Computed values

crystal	symmetry	method	calculated E_g [eV]
chalcopyrite TlCuS2	-	r²SCAN	0.00
UO2H2	R-3m	HSE06+D3(BJ)	3.74